Simulation summary

r²SCAN with HSE06 band edges predicts that InGaP2(001) contacted by Er3Si5 (remark: this method failed a lab check: a barrier's change between two contacts on one III–V crystal; this method failed a lab check: a barrier's change between two nitrides or other such compounds on Si or Ge; 4f levels left out) has a Φ_Bn of 0.43 eV and a Φ_Bp of 1.31 eV.
r²SCAN+rVV10 gives scandium telluride (Sc2Te3) in No. 148 (T/K = 600) a wavenumber below which vibrational modes carry 50% of the heat current of 39 1/cm and a wavenumber below which vibrational modes carry 90% of the heat current of 80 1/cm.
optPBE-vdW gives the Pt-In-Tl compound Pt4In3Tl in No. 69 a volume per atom of 19 Å3/atom.
r²SCAN gives MgHfZrN3 in Imm2 a formation enthalpy of -1.7 eV atom⁻¹.
r²SCAN+rVV10 predicts that lithium barium thorium sulfide (Li2Ba2ThS5) in No. 12 has a rigidity modulus of 25.5 GPa, a modulus of elasticity of 64.2 GPa, a Poisson ratio (ν) of 0.26, a density ρ of 4.57 g/cm3, a bulk modulus of 43.1 GPa and a universal anisotropic index of 0.50.
r²SCAN+rVV10 with HSE06 band edges predicts that orthorhombic Ca2Ge(100) on a hexagonal WSe2(0001) substrate has a valence band offset (Ca2Ge relative to WSe2) of 1.31 eV and a conduction band offset (Ca2Ge relative to WSe2) of 0.591 eV.
r²SCAN with HSE06 band edges gives antisite Zn on the Mg sublattice in ordered Mg0.75Zn0.25S in No. 215 (defect formation energy minimized over growth conditions) a midgap formation energy of 0.00 eV.
r²SCAN gives Zr4GaSi in P4/mcc a number of 3p electrons per silicon atom in filled states of 3.0 and a Si 3p-band center vs. E_F (occupied states) of -2.76 eV.
r²SCAN gives the Y-Ru-Pd compound Y6Ru5Pd in No. 71 a lightness (L*) of 73, an a* of 4, a b* coordinate in CIELAB colour space of 8 and a CIE 1976 a,b chroma of 9.
r²SCAN predicts that an ordered Ta0.75Nb0.25C(010) slab in No. 65 (top layer TaNbC2, then Ta2C2) has a work function of 3.5 eV.
r²SCAN gives thulium gallium sulfide (Tm4GaS2) in No. 63 (remark: 4f moments left out) a net spin moment of 0.0 μB per atom.
r²SCAN predicts that manganese nickel gallium nitride (Mn6NiGaN2) in No. 225 has a relative change in magnetic moment per unit volumetric strain, (dM/M)/(dV/V) of 0.69 and a bulk modulus of 134 GPa.
r²SCAN shifted to the HSE06 gap predicts that CaHg(SO4)2 in P-3m1 has a n_⊥c (λ = 589 nm) of 1.67 and a refractive index for 589 nm light polarised parallel to the c-axis of 1.78.
HSE gives Li on Sn's site in rutile SnO2 in P42/mnm (remark: further charges may be stable) a (-/2-) defect level above the top of the valence band of 1.62 eV, a (-/2-) defect level below the bottom of the conduction band of 1.22 eV, a (2-/3-) defect level above the top of the valence band of 1.78 eV and a (2-/3-) defect level below the bottom of the conduction band of 1.06 eV.
r²SCAN+U predicts that Y2VO5 in C2/c has a number of 4d electrons per yttrium atom in filled states of 1.1, an occupied Y 4d band center relative to the valence band maximum of -4.74 eV, a number of 3d electrons per vanadium atom in filled states of 3.0, an occupied V 3d band center relative to the valence band maximum of -4.35 eV, a number of 2p electrons per oxygen atom in filled states of 4.9 and an occupied O 2p band center relative to the valence band maximum of -4.34 eV.
r²SCAN+rVV10 gives lithium silver thorium telluride (Li3AgTh2Te6) in No. 12 an energy above hull (E_hull) of 42 meV atom⁻¹, a cohesive energy of 4.11 eV atom⁻¹, a density ρ of 6.46 g/cm3 and a formation energy with SOC of -1.123 eV atom⁻¹.
GGA-PBEsol gives tantalum sulfide (TaS) in No. 8 (remark: doubtful) a ρ(300 K) of 48 uOhm cm.
HSE06 + SOC predicts that CdS0.375Se0.625/In0.8125Al0.1875As on InAs(110) has a valence band offset (CdS0.375Se0.625 relative to In0.8125Al0.1875As) of -0.914 eV, a calculated energy gap of CdS0.375Se0.625 of 1.527 eV and a calculated energy gap of In0.8125Al0.1875As of 0.537 eV.
r²SCAN+rVV10 with HSE06 band edges gives rhombohedral SmSI(0001) on a tetragonal CuInS2(110) substrate (remark: 4f levels left out) a valence band offset (SmSI relative to CuInS2) of -1.29 eV and a conduction band offset (SmSI relative to CuInS2) of 0.701 eV.
r²SCAN+rVV10 gives ordered Hg0.5Cd0.5S in No. 160 a principal EFG component V_zz at the Cd site of 0.60 ×10²¹ V/m² and an electric field gradient asymmetry η at the cadmium nucleus of 0.00.
r²SCAN gives niobium germanide (Nb3Ge) in No. 82 a (ρλ)_max (worst transport axis) of 53.7 ×10⁻¹⁶ Ω m².
HSE gives N on Se's site in MgZnTeSe in R3m a (0/-) defect level above the top of the valence band of 0.11 eV and a (0/-) defect level below the bottom of the conduction band of 2.43 eV.
r²SCAN gives zinc gallium selenide (Zn3Ga2Se6) in No. 146 (remark: signs depend on the cell's orientation) a piezoelectric matrix element e11 (stress-charge form) of 0.03 C/m², a piezoelectric matrix element e14 (stress-charge form) of 0.02 C/m², a piezoelectric matrix element e15 (stress-charge form) of -0.05 C/m², a piezoelectric matrix element e22 (stress-charge form) of 0.00 C/m², a piezoelectric matrix element e31 (stress-charge form) of -0.09 C/m² and a piezoelectric matrix element e33 (stress-charge form) of -0.08 C/m².
r²SCAN gives the (100) surface of CuCr2Se4 in Fd-3m (ending in Cr2Se4 over Cu and, on the other side, ending in Cu over Cr2Se4) an average surface energy of 0.66 J m⁻² and a tensile surface stress averaged over both faces and all in-plane directions of 0.3 N/m.